Computed values

Mn₃CoIr₄ [No. 194] was studied in r²SCAN, where its unit-cell volume equals 218.1 Å³ and its number of formula units Z equals 2.

Fe3NiIr4 [I4/mmm] was studied in r²SCAN, where its unit cell volume equals 209.8 Å³ and its number of formula units Z equals 2.

CdSe [No. 225] was studied in PET-OMat-S (machine-learned potential), where its volume of the conventional unit cell (8 atoms) equals 189.9 Å³.

Within r²SCAN, Sc₂TaNbN₄O₂ [No. 38] is found to have a unit-cell volume of 327.3 Å³ and a number of formula units Z of 2.

rocksalt CdS [No. 225] was studied in MACE-MPA-0 (machine-learned potential), where its cell volume (Z = 4) equals 166.9 Å³ and its volume per atom equals 20.87 Å³.

KInSe [No. 186] was studied in r2SCAN+rVV10, where its cell volume V (6 atoms) equals 195.4 Å³.

Within PET-OMAD-S (machine-learned potential), KAgTe [No. 129] is found to have a unit cell volume of 175.4 Å³ and a number of formula units Z of 2.

GeSbSe [No. 12] was studied in r2SCAN+rVV10, where its unit cell volume equals 340.4 Å³ and its number of atoms in the cell equals 12.

K2PdH4 [I4/mmm] was studied in rev-vdW-DF2, where its cell volume V equals 255.5 Å³ and its number of formula units Z equals 2.

Within HSE, RbAu₃Si [No. 160] is found to have a unit-cell volume (hexagonal axes) of 355.7 Å³ and a number of formula units Z of 3.

Rb2ZnBr4 [P21/c] was studied in r2SCAN+rVV10, where its unit cell volume equals 950.0 Å³, its number of atoms in the cell equals 28 and its volume per atom equals 33.93 Å³.

Within MACE-MPA-0 (machine-learned potential), PdHg₂Al [No. 6] is found to have a unit-cell volume of 164.3 Å³ and a number of formula units Z of 2.

WMoS₂Te₂ [No. 8] was studied in r2SCAN+D3(BJ), where its conventional cell volume equals 266.3 Å³, its number of formula units Z equals 2 and its volume per atom equals 22.19 Å³.

LiYTe₂ [No. 164] was studied in r²SCAN, where its unit cell volume (Z = 1) equals 115.4 Å³.

Within r²SCAN, Mn₂Rh₃Ge [No. 65] is found to have a volume of the conventional unit cell (24 atoms) of 334.2 Å³.

Within r2SCAN+U, Ba6UO8 [Fm-3m] is found to have a unit cell volume of 1314 Å³ and a number of atoms in the cell of 60.